First-principles data

Ca4InSb [P4/mmm], neutral Sb-on-Ca antisite, 24-atom cell, from the pure elements by SevenNet-0 (machine-learned potential) => defect formation enthalpy ΔHf 0.08 eV
Al₃GaMg₂O₈ [R3m, #160], neutral O vacancy (V_O) (next to 3 Al and 1 Mg), 56-site supercell, all Δμ = 0 relative to the elemental phases by r2SCAN => defect formation enthalpy ΔHf 7.19 eV
zinc sulfide [P3m1, #156], neutral S vacancy (V_S), Wyckoff position 1c at (2/3, 1/3, 0.38), S-rich limit by r2SCAN => defect formation enthalpy ΔHf 4.01 eV
NaLiH2S2 [C2], neutral Na-on-Li antisite, 24-atom cell, from the pure elements by MACE-MPA-0 (machine-learned potential) => defect formation enthalpy ΔHf 0.52 eV
Ru₅Si₃ [P6₃/mcm, #193], neutral H in an interstitial position (Hᵢ), Ru-rich environment, 32 atoms per supercell by r2SCAN => defect formation enthalpy ΔHf 0.03 eV
Sn₃Pt₂ [P6₃/mmc, #194], neutral Sn vacancy (V_Sn), Wyckoff position 4f (1/3, 2/3, 0.57), Sn-rich conditions by r2SCAN => defect formation enthalpy ΔHf 1.15 eV
MoWS₂Te₂ [Pm, #6], neutral W vacancy (V_W) (site 1 of 2), 24-site supercell, all Δμ = 0 relative to the elemental phases by MACE-MPA-0 (machine-learned potential) (remark: doubtful: it includes the strain energy of another functional's geometry) => defect formation enthalpy ΔHf 2.18 eV
TaBiCa₂O₆ [R3̄, #148], neutral O interstitial (Oᵢ), 30-site supercell, all Δμ = 0 relative to the elemental phases by r2SCAN (remark: doubtful: the cells may differ in a second way, such as a distortion that only some of them made, so their differences needn't come from the stated change) => defect formation enthalpy ΔHf 0.27 eV
In₂Cu₉Ti [C2/m, #12], neutral Cu antisite on the In site (Cu_In), 36-site supercell, all Δμ = 0 relative to the elemental phases by r2SCAN => defect formation enthalpy ΔHf 0.56 eV
Y3PtAl3Si2 [P-62m], neutral Y interstitial, 27-atom cell, from the pure elements by r2SCAN+SOC (remark: doubtful: it includes the strain energy of another functional's geometry) => defect formation enthalpy ΔHf 6.13 eV
Y₂CsF₇ [Cmmm, #65], neutral F vacancy (V_F) (site 2 of 3), 40-site supercell, all Δμ = 0 relative to the elemental phases by SevenNet-l3i5 (machine-learned potential) => defect formation enthalpy ΔHf 5.27 eV
BiPtHf₆ [Pm3̄, #200], neutral Bi antisite on the Hf site (Bi_Hf), 32-site supercell, all Δμ = 0 relative to the elemental phases by MS1 (remark: doubtful: it includes the strain energy of another functional's geometry) => defect formation enthalpy ΔHf 0.79 eV
half-Heusler NiMgSb, neutral Ni vacancy (V_Ni), μ_Ni at the Ni-rich limit by r2SCAN => defect formation enthalpy ΔHf 0.35 eV
CuRh₂Sr₃ [R3̄c, #167], neutral Rh vacancy (V_Rh), 24-site supercell, all Δμ = 0 relative to the elemental phases by r2SCAN => defect formation enthalpy ΔHf 0.75 eV
copper thiophosphate [Pmn2₁, #31], neutral S vacancy (V_S), Wyckoff 2a, (x, y, z) = (0, 0.14, 0.62), S-rich chemical potentials by r2SCAN => defect formation enthalpy ΔHf 1.78 eV
In₅NiY₃ [P31m, #157], neutral In vacancy (V_In) (12-fold site), 27-site supercell, all Δμ = 0 relative to the elemental phases by HSE06 (remark: doubtful: it includes the strain energy of another functional's geometry) => defect formation enthalpy ΔHf 1.93 eV
Ga₃V₅ [Fmmm, #69], neutral Ga vacancy (Vac_Ga) (10-fold site), V-rich environment, 32 atoms per supercell by HSE06 (remark: doubtful: it includes the strain energy of another functional's geometry) => defect formation enthalpy ΔHf 3.04 eV
Zn₂CdBeS₄ [Cm, #8], neutral S vacancy (V_S) (site 5 of 8), 32-site supercell, all Δμ = 0 relative to the elemental phases by PET-OMat-S (machine-learned potential) => defect formation enthalpy ΔHf 2.40 eV
Pt₂MgSi₂ [C2/m, #12], neutral Pt antisite on the Mg site (Pt_Mg), 30-site supercell, all Δμ = 0 relative to the elemental phases by r2SCAN+SOC (remark: doubtful: it includes the strain energy of another functional's geometry) => defect formation enthalpy ΔHf 1.38 eV
Ba8Pd3P [R-3m], neutral P-on-Pd antisite, 24-atom cell, from the pure elements by r2SCAN => defect formation enthalpy ΔHf -1.70 eV
Ho₄DySm₃ [Pmn2₁, #31], neutral Ho vacancy (V_Ho), Ho-rich growth, Wyckoff site 4b at x = 0.25, y = 0.62, z = 0.34 by r2SCAN => defect formation enthalpy ΔHf 2.06 eV
Mo₁₅Se₁₉ [P6₃/m, #176], neutral Se vacancy (V_Se), lattice site 4e, (x, y, z) = (0, 0, 0.16), at the Se-rich chemical potential by r2SCAN => defect formation enthalpy ΔHf 2.46 eV
CsGaSe2 [C2], neutral Ga vacancy (site 2 of 2), 32-atom cell, from the pure elements by PET-OMat-S+D3(BJ) (machine-learned potential) => defect formation enthalpy ΔHf 3.40 eV
ZnSr [Pnma, #62], neutral C in an interstitial position (Cᵢ), Sr-rich environment, 32 atoms per supercell by r2SCAN+rVV10 => defect formation enthalpy ΔHf 1.47 eV